Calculated properties

According to GGA-PBEsol, MoN₂W in P3m1 has a unit cell volume of 46.22 Å³ and a number of formula units Z of 1.
At the MACE-MPA-0 (machine-learned potential) level, GeSiO4 in Cmmm shows a unit cell volume (12 atoms) of 106.5 Å³.
According to GGA-PBE, Cd₄SSe₃ in Pm3̄m has a unit cell volume of 182.4 Å³ and a number of formula units Z of 1.
According to SevenNet-0+D3(BJ) (machine-learned potential), Bi₂Se₃ in Cm has a unit cell volume of 284.0 Å³, a number of atoms in the cell of 10 and a volume per atom of 28.40 Å³.
At the HSE level, Br₆CaLiMgNa in R3 shows a unit cell volume (hexagonal axes) of 837.6 Å³ and a number of atoms in the cell of 30.
According to PET-OMAD-S (machine-learned potential), NiSi₂ in Fm3̄m has a unit cell volume of 157.0 Å³ and a number of formula units Z of 4.
According to rVV10, skutterudite CeFe₄P₁₂ has a unit cell volume of 488.6 Å³, a number of formula units Z of 2 and a volume per atom of 14.37 Å³.
At the GGA-PBE level, ordered Al₀.₇₅In₀.₂₅P₀.₅As₀.₅ in Pm shows a unit cell volume of 187.7 Å³ and a number of atoms in the cell of 8.
According to GGA-PBEsol, Sc2Ge2Te7 in C2/m has a unit cell volume (22 atoms) of 730.6 Å³.
According to GGA-PBEsol, LiO₄V₂ spinel has a unit cell volume of 539.6 Å³, a number of atoms in the cell of 56 and a volume per atom of 9.635 Å³.
According to GGA-PBEsol, Ru₃V in Pm3̄m has a unit cell volume of 53.08 Å³, a number of formula units Z of 1 and a volume per atom of 13.27 Å³.
At the DFT-LDA level, B2 AlIr shows a unit cell volume (Z = 1) of 26.19 Å³.